Computed values

BeCd2Te3 [P3m1]
functional: r2SCAN
lowest Γ-point phonon frequency excluding acoustic modes (imaginary reported as negative): 27.03 1/cm
Tr(κL)/3 at 300 K: 3.863 W m⁻¹ K⁻¹
in-plane (⊥ c) lattice thermal conductivity at 300 K: 3.815 W m⁻¹ K⁻¹
c-axis phonon thermal conductivity κph at T = 300 K: 3.959 W m⁻¹ K⁻¹
average lattice thermal conductivity of the isotopically pure crystal at 300 K: 3.939 W m⁻¹ K⁻¹

amorphous Zr11.4Hf10.5Ta9.8O68.3
functional: r2SCAN+rVV10
remark: a learned potential made the glass
mass density: 7.478 g cm⁻³
modulus of elasticity: 123.202 GPa
avg. CN of cations: 6.212
avg. bond length: 2.077 Å
E_form: -3.465 eV/atom

Na2SnTe2S [Cmc21]
functional: r2SCAN+rVV10
total magnetic moment per atom: 0.00 μB/atom

ScBi2AlGaN5 [Cm]
functional: PET-OMat-S (machine-learned potential)
remark: without LO-TO splitting
maximum zone-center phonon frequency (no LO-TO splitting): 722 1/cm

CsFeOsO6 [P312]
functional: r2SCAN+U
main component Vzz of the EFG tensor at O: 5.59 ×10²¹ V/m²
ηQ(O): 0.68
O quadrupolar coupling constant CQ (absolute value): 3.46 MHz
frequency of the uppermost O NQR line: 0.966 MHz

α-Al(110) on top of cubic Rb2Se(110), lattice match 3
functional: r2SCAN+rVV10
minimum atom–atom distance between film and substrate: 2.47 Å
interface dipole Δ: 2.22 eV

In2Al4N3P3 [P3m1]
functional: r2SCAN
unit-cell parameter a: 3.631 Å
length of lattice vector c: 17.79 Å
ρ: 3.863 g cm⁻³
mean distance to the closest neighbouring atom: 2.113 Å

marcasite-type iron diphosphide, H interstitial, at the allowed chemical potentials that minimize its formation energy
functional: r2SCAN with HSE06 band edges
remark: further charges may be stable
defect formation energy of the +1 charge state for EF at the valence band edge: 0.65 eV